## KLa2Ga3GeAs4O2 (space group P2_1/m, No. 11), temperature: 300
HSE06 results
c-axis lattice thermal conductivity at 300 K from the Boltzmann transport equation with HSE06: 2.13 W m⁻¹ K⁻¹

## Sr6CdZr(BO3)6 (space group R-3, No. 148), temperature: 300
HSE06 results
c-axis lattice thermal conductivity at 300 K from the Boltzmann transport equation with HSE06: 1.19 W m⁻¹ K⁻¹

## orthorhombic zinc germanium nitride, temperature: 300
HSE06 results
c-axis lattice thermal conductivity at 300 K from the Boltzmann transport equation with HSE06: 68.10 W m⁻¹ K⁻¹

## WO3 (tungsten trioxide) (space group P-3, No. 147), temperature: 300
HSE06 results
c-axis lattice thermal conductivity at 300 K from the Boltzmann transport equation with HSE06: 7.65 W m⁻¹ K⁻¹

## Ga3BO6 (space group Pnma, No. 62), temperature: 300
HSE06 results
c-axis lattice thermal conductivity at 300 K from the Boltzmann transport equation with HSE06: 5.27 W m⁻¹ K⁻¹

## Hg3SeS2 (space group Imm2, No. 44), temperature: 300, grain: 20
HSE06 results
c-axis lattice thermal conductivity at 300 K from the Boltzmann transport equation with HSE06: 1.04 W m⁻¹ K⁻¹

## La4O4SeS2 (space group Amm2, No. 38), temperature: 300
HSE06 results
c-axis lattice thermal conductivity at 300 K from the Boltzmann transport equation with HSE06: 3.78 W m⁻¹ K⁻¹

## ZnAl2SnN4 (space group I-42m, No. 121), temperature: 300, grain: 20
HSE06 results
c-axis lattice thermal conductivity at 300 K from the Boltzmann transport equation with HSE06: 65.03 W m⁻¹ K⁻¹